At the DFT-r2SCAN level, SrTe [P63/mmc] shows a softest optical mode frequency at q = 0 (negative if unstable) of 79.62 cm-1.
At the DFT-r2SCAN level, Ti<sub>3</sub>S [#182] shows a softest optical mode frequency at q = 0 (negative if unstable) of 25.00 cm-1.
At the SevenNet-0 (machine-learned potential) level, CsAuAlF6 [C2] shows a softest optical mode frequency at q = 0 (negative if unstable) of -75.60 cm-1.
Measurements on Al2O3 (corundum, R-3c) find a thermal conductivity of 38.9 W/(m K) (along c, 298 K). Measurements on Al2O3 (hexagonal, R-3c) find a thermal conductivity of 30 W/(m K). Measurements on Al2O3 (sapphire, R-3c) find a thermal conductivity of 30.3 W/(m K) (single crystal, in the basal plane). According to DFT-PBEsol, Al2O3 [R-3] has a softest optical mode frequency at q = 0 (negative if unstable) of 277.3 cm-1, an average lattice thermal conductivity at 300 K of 23.43 W m-1 K-1, an in-plane (⊥ c) lattice thermal conductivity at 300 K of 25.83 W m-1 K-1, a κ<sub>L</sub> along the c axis at 300 K of 18.65 W m-1 K-1 and a mean κ<sub>lat</sub> of the monoisotopic crystal at T = 300 K of 23.45 W m-1 K-1.
According to DFT-PBEsol, ZnNi<sub>2</sub>Sc<sub>3</sub> [#123] ((100)-plane biaxial strain: -1.2%) has a softest optical mode frequency at q = 0 (negative if unstable) of 93.47 cm-1.
Experimentally, Al0.4Ga0.6N (alloy, P63mc) has a thermal conductivity of 25 W/(m K) (300 K, 0.7 um thick HVPE film on sapphire, 3-omega). According to DFT-r2SCAN, Al<sub>2</sub>Ga<sub>3</sub>N<sub>5</sub> [#119] (at a pressure of 4 GPa) has a softest optical mode frequency at q = 0 (negative if unstable) of 143.2 cm-1, an average lattice thermal conductivity at 300 K of 116.9 W m-1 K-1, an in-plane (⊥ c) lattice thermal conductivity at 300 K of 139.6 W m-1 K-1 and a mean κ<sub>lat</sub> of the monoisotopic crystal at T = 300 K of 129.0 W m-1 K-1.
At the DFT-PBEsol level, PdBaGe<sub>2</sub> [#166] shows a softest optical mode frequency at q = 0 (negative if unstable) of 89.49 cm-1, a basal-plane resistivity due to electron-phonon scattering at 300 K of 25.54 μΩ cm, a phonon contribution to the c-axis resistivity at 300 K of 47.47 μΩ cm, an electron-phonon coupling parameter of 0.402 and an electronic mean free path ℓ at 300 K of 7.519 nm.
According to DFT (LDA), SiGe4C [P3m1] (+1.5% uniaxial strain along [1-100]) has a softest optical mode frequency at q = 0 (negative if unstable) of 67.72 cm-1.